Calculated properties

Formula & Symmetry & System & Method & Remark & Result \\
\hline
HfNiGe & No. 62 & - & PET-OMAD-S (machine-learned potential) & - & Hill-averaged shear modulus GH 77.97 GPa; VRH-averaged elastic modulus E 201.1 GPa; Poisson's ratio (Voigt–Reuss–Hill average) 0.289; longitudinal acoustic velocity (polycrystalline average) 4.786 km s⁻¹; polycrystalline transverse sound velocity 2.606 km s⁻¹; Debye temperature from elastic constants 351.4 K \\
Ga2Se3 & No. 12 & atomically thin sheet, 1 layer & r2SCAN+D3(BJ) & - & E_vac − E_CBM 3.83 eV \\
Ta4NiGa & No. 97 & - & DFT (r2SCAN) & - & elastic constant C11 333 GPa; elastic constant C12 160 GPa; elastic constant C13 158 GPa; elastic constant C33 320 GPa; elastic constant C44 79.9 GPa; elastic constant C66 123 GPa \\
CsPuVSe4 & No. 11 & - & r2SCAN+rVV10 & - & calculated band-gap energy 0.15 eV \\
FeGeSbO6 & No. 102 & - & r2SCAN+U & - & dE_g/dP 11.5 meV/GPa; calculated derivative of the band gap with respect to ln V -2.53 eV; calculated dE_g^dir/d ln V -2.50 eV; volume scaling exponent of the magnetic moment 0.02; B 219 GPa \\
Cu interstitial at the interface between Si0.5Ge0.5 and the Si(111) substrate & - & 1.95×10¹⁴ per cm² & DFT (r2SCAN) & another sort of site lies lower; the alloy is an ordered stand-in & E(impurity at interface) − E(impurity in bulk Si) 0.00 eV; impurity segregation energy (interface minus bulk Si0.5Ge0.5) -0.25 eV; ΔE for impurity transfer (bulk Si → bulk Si0.5Ge0.5) 0.25 eV \\
monoclinic double perovskite La2MgHfO6 & - & electron transport & r2SCAN+SOC & - & maximum S²σ/τ at room temperature 10 ×10¹⁰ W/(m K² s); maximum S²σ/τ at 600 K 11 ×10¹⁰ W/(m K² s); maximum S²σ/τ at 900 K 9.6 ×10¹⁰ W/(m K² s) \\
ZnAlBS4 & I-4 & - & DFT-PBEsol & without LO-TO splitting & highest phonon wavenumber at q = 0 (without LO–TO splitting) 662 cm-1 \\
Rb4NaPa3Se8 & No. 166 & - & r2SCAN+rVV10 & - & minimum protactinium–selenium bond distance d_min 2.89 Å; minimum sodium–selenium bond distance d_min 3.02 Å; minimum rubidium–selenium bond distance d_min 3.36 Å \\
SnS2 & No. 141 & substitutional Ru on the Sn site (RuSn), 1 in 8 & r2SCAN+SOC & - & net spin magnetisation per cell 1.985 μ_B; highest spin moment of any atom 1.320 μ_B; maximum absolute local orbital moment 0.027 μ_B \\
GaSb & - & - & mBEEF & - & volume 29.2 Å3/atom \\
MgPt2Zn2 & P4/mbm & - & DFT (r2SCAN) & - & calculated band-gap energy 0.00 eV \\
BaSrMo2O8 & Pm & - & r2SCAN+SOC & - & volume 16.4 Å3/atom \\
LiSb3O4Cl2 & Amm2 & - & SevenNet-l3i5+D3(BJ) (machine-learned potential) & - & heat of formation -1.48 eV/atom \\
K2Pt2Zn3C6 & No. 164 & - & r2SCAN+rVV10 & - & shear modulus 39 GPa; tensile modulus 101 GPa \\
CsKTeO3 & No. 164 & - & hybrid DFT (HSE06) & - & calculated band-gap energy 4.68 eV \\